Calculations on W2Mo2Si7Ge (I4mm) with r²SCAN yield a cell volume V of 326.2 Å³ and a number of atoms in the cell of 24.
With r2SCAN+U, we obtain for MoNi3O6 (R-3) a cell volume (hexagonal axes) of 639.6 Å³ and a number of formula units Z of 6.